DFT results

formula  symmetry  functional  result
FeCoPt2  P4/mmm  r²SCAN  magnetisation μ_0M 1.27 T; spin polarisation P(E_F) -34 %
Nb6InSb  Pm-3, No. 200  r²SCAN  magnetisation μ_0M 0.047 T; spin polarisation P(E_F) -4 %
K3NaNi2Cl9  P-3m1  r2SCAN+U  magnetisation μ_0M 0.097 T; spin polarisation P(E_F) 79 %
rock-salt NiO  -  r2SCAN+U  magnetisation μ_0M 0.00 T; ferromagnetic stabilization energy relative to the lowest competing magnetic order -109.6 meV per magnetic atom
Hf2FeAl3  R-3m, No. 166  r²SCAN  magnetisation μ_0M 0.22 T; spin polarisation P(E_F) 7 %
Cr2Se3  R-3c, No. 167  r²SCAN  magnetisation μ_0M 0.70 T
C15H11CuN11  P-1, No. 2  r2SCAN+rVV10  magnetisation μ_0M 0.030 T
TiV3O9  C2/c, No. 15  r²SCAN  magnetisation μ_0M 0.058 T; spin polarisation P(E_F) 97 %
Nb6CoRu5  C2/m  r²SCAN  magnetisation μ_0M 0.11 T; spin polarisation P(E_F) -4 %
BaPuBr6  R-3  r2SCAN+U  magnetisation μ_0M 0.15 T
Cr3Rh2Ir3  Immm, No. 71  r²SCAN  magnetisation μ_0M 0.24 T; spin polarisation P(E_F) 17 %
Co2Ni2Pt5  C2/m  r²SCAN  magnetisation μ_0M 0.75 T; spin polarisation P(E_F) -63 %
ordered Hf0.5Ti0.5Au2  P4/mmm, No. 123  r²SCAN  magnetisation μ_0M 0.070 T; spin polarisation P(E_F) 17 %
BiCu3O2(SeO3)2Br  Pmmn  r2SCAN+rVV10  magnetisation μ_0M 0.16 T
C12H18Mn3N4O18  P-1  r2SCAN+U+rVV10  magnetisation μ_0M 0.12 T
Sc6ZrIn5  Immm, No. 71  r²SCAN  magnetisation μ_0M 0.11 T; spin polarisation P(E_F) 25 %
Ca3WN3  P63/m  r²SCAN  magnetisation μ_0M 0.092 T; spin polarisation P(E_F) 78 %
Ba3Al4  Immm, No. 71  r²SCAN  magnetisation μ_0M 0.033 T; spin polarisation P(E_F) 3 %
SrCo(SeO4)2  R-3  r2SCAN+U  magnetisation μ_0M 0.23 T
AmP2O7  Pca2_1, No. 29  r²SCAN  magnetisation μ_0M 0.37 T
Pa2PuO6  P-3m1, No. 164  r²SCAN  magnetisation μ_0M 0.57 T; spin polarisation P(E_F) 100 %
La2Co2Te  P63/mmc  r²SCAN  magnetisation μ_0M 0.21 T; spin polarisation P(E_F) 26 %
Ni2CoSe4  Cm, No. 8  r²SCAN  magnetisation μ_0M 0.018 T; spin polarisation P(E_F) -31 %
La2CuFeO6  P2_1/c, No. 14  r2SCAN+U  magnetisation μ_0M 0.29 T